When MoNi6Ga (space group P4/mmm) is calculated with r2SCAN meta-GGA, the energy above the convex hull is 21 meV/atom, the cohesive energy Ec is 4.70 eV atom⁻¹, the DOS(EF) is 0.81 per eV per atom, the Sommerfeld constant without mass enhancement is 15.28 mJ/(mol K²) and the density ρ is 9.50 g cm⁻³.
When Mg4NiGa (space group #140) is calculated with r2SCAN meta-GGA, the energy above the convex hull is 87 meV/atom, the cohesive energy Ec is 2.49 eV atom⁻¹, the DOS(EF) is 0.37 per eV per atom, the Sommerfeld constant without mass enhancement is 5.28 mJ/(mol K²) and the density ρ is 3.34 g cm⁻³.
When Zr10Al3Sb3 (space group P-62m) is calculated with r2SCAN meta-GGA, the energy above the convex hull is 29 meV/atom, the cohesive energy Ec is 5.36 eV atom⁻¹, the DOS(EF) is 0.46 per eV per atom, the Sommerfeld constant without mass enhancement is 17.1 mJ/(mol K²), the density ρ is 6.50 g cm⁻³ and the spin-orbit-corrected formation energy per atom is -0.650 eV atom⁻¹.
When LaYBC2 (space group #107) is calculated with r2SCAN meta-GGA, the energy above the convex hull is 54 meV/atom, the cohesive energy Ec is 6.36 eV atom⁻¹, the DOS(EF) is 0.31 per eV per atom, the Sommerfeld constant without mass enhancement is 3.70 mJ/(mol K²) and the density ρ is 5.47 g cm⁻³.
We ran r2SCAN+rVV10 on La2ScSb3 (space group #12) and found that its energy above the convex hull is 49 meV/atom, its cohesive energy Ec is 4.85 eV atom⁻¹, its DOS(EF) is 0.12 per eV per atom, its Sommerfeld constant without mass enhancement is 1.68 mJ/(mol K²), its density ρ is 6.04 g cm⁻³ and its spin-orbit-corrected formation energy per atom is -1.344 eV atom⁻¹.
We ran r2SCAN meta-GGA on Ca5Ga2Sn5 (space group #12) and found that its energy above the convex hull is 90 meV/atom, its cohesive energy Ec is 3.28 eV atom⁻¹, its DOS(EF) is 0.43 per eV per atom, its Sommerfeld constant without mass enhancement is 12.0 mJ/(mol K²), its density ρ is 4.74 g cm⁻³ and its spin-orbit-corrected formation energy per atom is -0.583 eV atom⁻¹.
When V3Mo5 (space group #123) is calculated with r2SCAN meta-GGA, the energy above the convex hull is 3 meV/atom, the cohesive energy Ec is 5.40 eV atom⁻¹, the DOS(EF) is 0.53 per eV per atom, the Sommerfeld constant without mass enhancement is 10.08 mJ/(mol K²) and the density ρ is 8.97 g cm⁻³.
When Ca2Cu17 (space group #166) is calculated with r2SCAN meta-GGA, the energy above the convex hull is 12 meV/atom, the cohesive energy Ec is 3.76 eV atom⁻¹, the DOS(EF) is 0.31 per eV per atom, the Sommerfeld constant without mass enhancement is 13.7 mJ/(mol K²) and the density ρ is 7.50 g cm⁻³.
We ran r2SCAN meta-GGA on Ti3Al7 (space group #12) and found that its energy above the convex hull is 13 meV/atom, its cohesive energy Ec is 4.37 eV atom⁻¹, its DOS(EF) is 0.47 per eV per atom, its Sommerfeld constant without mass enhancement is 11.0 mJ/(mol K²) and its density ρ is 3.52 g cm⁻³.
We ran r2SCAN meta-GGA on SrNi5Si3 (space group #63) and found that its energy above the convex hull is 0.0 meV/atom, its cohesive energy Ec is 4.93 eV atom⁻¹, its DOS(EF) is 0.44 per eV per atom, its Sommerfeld constant without mass enhancement is 9.27 mJ/(mol K²) and its density ρ is 6.12 g cm⁻³.
We ran r2SCAN meta-GGA on LaMg2Si2 (space group #139) and found that its energy above the convex hull is 21 meV/atom, its cohesive energy Ec is 3.84 eV atom⁻¹, its DOS(EF) is 0.42 per eV per atom, its Sommerfeld constant without mass enhancement is 5.00 mJ/(mol K²) and its density ρ is 3.74 g cm⁻³.
We ran r2SCAN+rVV10 on La4AuSeS2 (space group #10) and found that its energy above the convex hull is 52 meV/atom, its cohesive energy Ec is 5.66 eV atom⁻¹, its DOS(EF) is 0.79 per eV per atom, its Sommerfeld constant without mass enhancement is 14.96 mJ/(mol K²), its density ρ is 6.85 g cm⁻³ and its spin-orbit-corrected formation energy per atom is -1.978 eV atom⁻¹.